When monoclinic Y2O3 in C2/m is calculated with SOGGA, the unit cell volume (Z = 6) is 401.8 Å³.
When In4Bi3Sb in I4mm is calculated with DFT-PBEsol, the unit cell volume (16 atoms) is 461.6 Å³.
We ran DFT-PBEsol on Zn2Be2S3Se in P3m1 and found that its unit cell volume is 139.2 Å³ and its number of formula units Z is 1.
We ran vdW-DF-cx on BiAg3Se4 in I-42m and found that its unit cell volume is 449.9 Å³ and its number of atoms in the cell is 16.
When Al3Mn5 in I4/mcm is calculated with DFT (r2SCAN), the unit cell volume is 474.2 Å³, the number of atoms in the cell is 32 and the volume per atom is 14.82 Å³.
When rock-salt ZrN in Fm-3m is calculated with r2SCAN+SOC, the unit cell volume is 96.44 Å³ and the number of atoms in the cell is 8.
We ran r2SCAN+U on WTiNiO6 in P312 and found that its unit cell volume is 96.75 Å³ and its number of atoms in the cell is 9.
When Cu2BS3 in Cc is calculated with DFT (r2SCAN), the unit cell volume is 363.6 Å³, the number of formula units Z is 4 and the volume per atom is 15.15 Å³.
When GaInAl2Te2Se2 in C2 is calculated with DFT-PBEsol, the unit cell volume is 412.6 Å³ and the number of atoms in the cell is 16.
When PbSnS2 in P4/mmm is calculated with PW91, the unit cell volume is 103.9 Å³, the number of atoms in the cell is 4 and the volume per atom is 25.98 Å³.
We ran DFT (r2SCAN) on Hf4NbC4 in I4/m and found that its unit cell volume is 243.0 Å³ and its number of atoms in the cell is 18.
We ran DFT (r2SCAN) on CaSe in P63/mmc and found that its unit cell volume is 127.5 Å³ and its number of formula units Z is 2.
When C6H2F4O2 in P21/c is calculated with rVV10, the unit cell volume (28 atoms) is 291.2 Å³.
When Ru3MnSc2Si4 in C222 is calculated with MACE-MPA-0 (machine-learned potential), the unit cell volume (Z = 2) is 317.4 Å³ and the volume per atom is 15.87 Å³.
We ran DFT (r2SCAN) on InScTeO6 in P-31c and found that its unit cell volume is 217.1 Å³, its number of atoms in the cell is 18 and its volume per atom is 12.06 Å³.
We ran DFT (LDA) on In2SnPd in Cmmm (remark: doubtful: it relaxed to a cell whose proportions differ from the given one's by over 8%) and found that its unit cell volume is 184.5 Å³ and its number of atoms in the cell is 8.
When NbTa3Se8 in R3m is calculated with HSE06+D3(BJ), the unit cell volume (hexagonal axes, 36 atoms) is 736.6 Å³.
When SnSiGe2 in R3m is calculated with GFN1-xTB (tight binding), the unit cell volume (hexagonal axes) is 304.2 Å³, the number of formula units Z is 3 and the volume per atom is 25.35 Å³.
When Ru3Ta2La in P4/mmm is calculated with HISS, the unit cell volume (6 atoms) is 106.6 Å³.
We ran DFT (r2SCAN) on W2N in P63/mmc and found that its unit cell volume is 72.69 Å³ and its number of formula units Z is 2.
We ran DFT-PBEsol on stannite ZnCu2SiTe4 and found that its unit cell volume (Z = 2) is 416.7 Å³ and its volume per atom is 26.05 Å³.
When Ni4CaSrAs4 in C2/m is calculated with DFT-PBEsol, the unit cell volume is 331.7 Å³ and the number of formula units Z is 2.
We ran DFT (LDA) on Al4PAs3 in Pmm2 and found that its unit cell volume is 174.3 Å³, its number of atoms in the cell is 8 and its volume per atom is 21.78 Å³.
We ran DFT (r2SCAN) on Ta4Al5 in I4/mmm and found that its unit cell volume (18 atoms) is 293.8 Å³.